According to r2SCAN with HSE06 band edges, interstitial O in Ca₂Zr₃O₈ (C2/m, monoclinic) (growth conditions giving the lowest defect formation energy) has a defect formation energy of the +2 charge state for EF at the valence band edge of -0.14 eV, a defect formation energy of the +1 charge state for EF at the valence band edge of 0.91 eV, a defect formation energy of the 0 charge state for EF at the valence band edge of 2.04 eV, a defect formation energy of the -1 charge state for EF at the valence band edge of 4.85 eV and a defect formation energy of the -2 charge state for EF at the valence band edge of 7.94 eV.
At the r2SCAN+rVV10 with HSE06 band edges level, interstitial S in Bi₂OS₂ (P4/nmm, tetragonal) (growth conditions giving the lowest defect formation energy) shows a defect formation energy of the 0 charge state for EF at the valence band edge of 1.79 eV and a defect formation energy of the -2 charge state for EF at the valence band edge of 4.53 eV.
At the r2SCAN with HSE06 band edges level, H in an interstitial position in Rb₂PbO₃ (Pnma, orthorhombic) (growth conditions giving the lowest defect formation energy) shows a defect formation energy of the +1 charge state for EF at the valence band edge of -1.31 eV.
According to r2SCAN with HSE06 band edges, Al on Ti's site in TiO2-II (Pbcn) (in the growth that favours it most) has a defect formation energy of the +1 charge state for EF at the valence band edge of 1.37 eV, a defect formation energy of the 0 charge state for EF at the valence band edge of 1.77 eV and a defect formation energy of the -1 charge state for EF at the valence band edge of 2.46 eV.
According to r2SCAN with HSE06 band edges, interstitial Mg in antiperovskite Mg₃BiN (growth conditions giving the lowest defect formation energy) (remark: further charges may be stable) has a defect formation energy of the +2 charge state for EF at the valence band edge of 2.98 eV, a defect formation energy of the +1 charge state for EF at the valence band edge of 4.23 eV and a defect formation energy of the 0 charge state for EF at the valence band edge of 5.49 eV.
At the r2SCAN+rVV10 with HSE06 band edges level, S vacancy in Ag2CdSnSe3S (Cm) (in the growth that favours it most) (remark: further charges may be stable) shows a defect formation energy of the +2 charge state for EF at the valence band edge of 1.45 eV, a defect formation energy of the +1 charge state for EF at the valence band edge of 1.95 eV and a defect formation energy of the 0 charge state for EF at the valence band edge of 1.69 eV.
According to r2SCAN with HSE06 band edges, P on Si's site in Ag2CdSiS4 (Pmn21) (in the growth that favours it most) (remark: further charges may be stable) has a defect formation energy of the +1 charge state for EF at the valence band edge of -0.43 eV and a defect formation energy of the -1 charge state for EF at the valence band edge of 3.11 eV.
At the r2SCAN+rVV10 with HSE06 band edges level, Cl on the O site in Pd(NO₃)₂ (P2₁/c, monoclinic) (position 4e, fractional coordinates 0.03, 0.19, 0.21, with the crystal's decomposition phases as atomic reservoirs) shows a defect formation energy of the +1 charge state for EF at the valence band edge of 1.87 eV, a defect formation energy of the 0 charge state for EF at the valence band edge of 2.74 eV and a defect formation energy of the -1 charge state for EF at the valence band edge of 4.99 eV.
According to r2SCAN+rVV10 with HSE06 band edges, a Se vacancy in MgCd₃Se₄ (P4̄3m, cubic) (growth conditions giving the lowest defect formation energy) has a defect formation energy of the +2 charge state for EF at the valence band edge of -0.49 eV, a defect formation energy of the +1 charge state for EF at the valence band edge of 1.12 eV, a defect formation energy of the 0 charge state for EF at the valence band edge of 1.72 eV, a defect formation energy of the -1 charge state for EF at the valence band edge of 4.17 eV and a defect formation energy of the -2 charge state for EF at the valence band edge of 6.72 eV.
According to r2SCAN with HSE06 band edges, H in an interstitial position in YCuW₂O₈ (P1̄, triclinic) (growth conditions giving the lowest defect formation energy) has a defect formation energy of the +1 charge state for EF at the valence band edge of -0.07 eV, a defect formation energy of the 0 charge state for EF at the valence band edge of 1.47 eV and a defect formation energy of the -1 charge state for EF at the valence band edge of 3.17 eV.
According to r2SCAN with HSE06 band edges, Ca vacancy in Ca2Pt3O8 (R-3m) (in equilibrium with the phases into which the crystal would decompose) has a defect formation energy of the -2 charge state for EF at the valence band edge of 5.40 eV.
At the r2SCAN with HSE06 band edges level, a F-on-O antisite in Ba₅V₃O₁₂F apatite (12i site at (0.09, 0.35, 0.58), under the growth conditions most favorable for the defect) (remark: further charges may be stable) shows a defect formation energy of the +1 charge state for EF at the valence band edge of -2.64 eV and a defect formation energy of the 0 charge state for EF at the valence band edge of 1.19 eV.
According to r2SCAN with HSE06 band edges, Li in an interstitial position in orthorhombic-I ZrO₂ (Pbca, orthorhombic) (growth conditions giving the lowest defect formation energy) (remark: further charges may be stable) has a defect formation energy of the +1 charge state for EF at the valence band edge of -2.85 eV and a defect formation energy of the 0 charge state for EF at the valence band edge of 2.06 eV.
According to r2SCAN with HSE06 band edges, N on O's site in UO2Cl2 (Pnma) (site 4c at 0.33 0.25 0.29, in equilibrium with the phases into which the crystal would decompose) (remark: further charges may be stable) has a defect formation energy of the +3 charge state for EF at the valence band edge of 2.65 eV, a defect formation energy of the +2 charge state for EF at the valence band edge of 2.86 eV, a defect formation energy of the +1 charge state for EF at the valence band edge of 3.90 eV, a defect formation energy of the 0 charge state for EF at the valence band edge of 4.80 eV and a defect formation energy of the -1 charge state for EF at the valence band edge of 5.86 eV.
According to r2SCAN+rVV10 with HSE06 band edges, F on the Se site in ZnIn₂Te₃Se (P1, triclinic) (growth conditions giving the lowest defect formation energy) has a defect formation energy of the +1 charge state for EF at the valence band edge of 0.59 eV, a defect formation energy of the 0 charge state for EF at the valence band edge of 1.81 eV, a defect formation energy of the -1 charge state for EF at the valence band edge of 2.31 eV, a defect formation energy of the -2 charge state for EF at the valence band edge of 4.30 eV and a defect formation energy of the -3 charge state for EF at the valence band edge of 6.34 eV.
At the r2SCAN+rVV10 with HSE06 band edges level, H in an interstitial position in α-HgS (growth conditions giving the lowest defect formation energy) shows a defect formation energy of the +1 charge state for EF at the valence band edge of -0.03 eV and a defect formation energy of the -1 charge state for EF at the valence band edge of 3.82 eV.
At the r2SCAN with HSE06 band edges level, N on the O site in La₂MoO₆ (I4₁/acd, tetragonal) (32g site at (0.17, 0.08, 0.84), under growth conditions most favorable to the defect) (remark: further charges may be stable) shows a defect formation energy of the +3 charge state for EF at the valence band edge of -0.28 eV and a defect formation energy of the -1 charge state for EF at the valence band edge of 4.22 eV.
At the r2SCAN with HSE06 band edges level, H in an interstitial position in Zr(PO₄)F (C2/c, monoclinic) (growth conditions giving the lowest defect formation energy) shows a defect formation energy of the +1 charge state for EF at the valence band edge of -2.40 eV and a defect formation energy of the -1 charge state for EF at the valence band edge of 6.12 eV.
At the r2SCAN with HSE06 band edges level, Ce on the Mg site in pyrope (Mg₃Al₂Si₃O₁₂) (growth conditions giving the lowest defect formation energy) shows a defect formation energy of the +2 charge state for EF at the valence band edge of -6.06 eV, a defect formation energy of the +1 charge state for EF at the valence band edge of -2.94 eV, a defect formation energy of the 0 charge state for EF at the valence band edge of 3.70 eV, a defect formation energy of the -1 charge state for EF at the valence band edge of 10.05 eV and a defect formation energy of the -2 charge state for EF at the valence band edge of 17.57 eV.
At the r2SCAN with HSE06 band edges level, interstitial Sc in ScInS2 (R-3m) (in the growth that favours it most) (remark: further charges may be stable) shows a defect formation energy of the +3 charge state for EF at the valence band edge of 1.34 eV, a defect formation energy of the +2 charge state for EF at the valence band edge of 1.64 eV and a defect formation energy of the +1 charge state for EF at the valence band edge of 1.92 eV.
According to r2SCAN with HSE06 band edges, interstitial O in Sr₃P₆O₆N₈ (P3̄, trigonal) (chemical potential limit: equilibrium with host decomposition phases) has a defect formation energy of the +1 charge state for EF at the valence band edge of 4.18 eV, a defect formation energy of the 0 charge state for EF at the valence band edge of 6.07 eV, a defect formation energy of the -1 charge state for EF at the valence band edge of 6.12 eV and a defect formation energy of the -2 charge state for EF at the valence band edge of 7.91 eV.
At the r2SCAN+rVV10 with HSE06 band edges level, Se vacancy in Ba2GeTe2Se2 (P21/m) (in the growth that favours it most) (remark: further charges may be stable) shows a defect formation energy of the +2 charge state for EF at the valence band edge of 0.34 eV, a defect formation energy of the +1 charge state for EF at the valence band edge of 0.82 eV and a defect formation energy of the 0 charge state for EF at the valence band edge of 0.93 eV.
At the r2SCAN with HSE06 band edges level, Mg on the Al site in luzonite Ga₃AlAs₄ (growth conditions giving the lowest defect formation energy) shows a defect formation energy of the 0 charge state for EF at the valence band edge of 1.15 eV and a defect formation energy of the -1 charge state for EF at the valence band edge of 1.20 eV.
According to r2SCAN with HSE06 band edges, a Mo-on-Al antisite in orthorhombic Al₂Mo₃O₁₂ (growth conditions giving the lowest defect formation energy) has a defect formation energy of the +3 charge state for EF at the valence band edge of -5.32 eV, a defect formation energy of the +2 charge state for EF at the valence band edge of -4.08 eV, a defect formation energy of the +1 charge state for EF at the valence band edge of -1.98 eV, a defect formation energy of the -1 charge state for EF at the valence band edge of 5.77 eV and a defect formation energy of the -2 charge state for EF at the valence band edge of 11.01 eV.